{"compound": "TeO2", "space_group": "Fdd2", "system": "p-type transport", "method": "r2SCAN with spin–orbit coupling", "900 K Seebeck coefficient when doped to 1e+18 carriers per cubic centimeter [μV K⁻¹]": 831, "900 K Seebeck coefficient when doped to 1e+19 carriers per cubic centimeter [μV K⁻¹]": 632, "900 K Seebeck coefficient when doped to 1e+20 carriers per cubic centimeter [μV K⁻¹]": 434, "900 K Seebeck coefficient when doped to 1e+21 carriers per cubic centimeter [μV K⁻¹]": 236}